At the PBEsol+DMFT level, CoHg4Y5 (P4/mmm, tetragonal) shows a maximum long-time d-shell magnetic moment in the paramagnetic phase of 0.736 μ_B, a max. d-shell μ_inst of 1.597 μ_B and a m*/m_band of 1.358.